DFT results

- La6Bi2Te3Se in C2/m: r2SCAN+rVV10 nearest neighbours (La–Se) 3.05 Å, nearest neighbours (La–Te) 3.22 Å, nearest neighbours (La–Bi) 3.23 Å
- ordered Hg₀.₂₅Mg₀.₇₅Te in Amm2, no. 38, under uniaxial strain of -1% in the [001] direction: r²SCAN longest distance from Hg to its first shell of neighbours 2.852 Å, mean transverse strain 0.398 %
- Co₄Rh in P2₁/m, no. 11, (20-1) face: r²SCAN surface energy 2.2 J/m2
- P63/mmc MoTe2(0001) on I-42d CuGaS2(101): r2SCAN+rVV10 with HSE06 band edges valence offset (film less substrate) 0.11 eV, conduction offset (film less substrate) -0.87 eV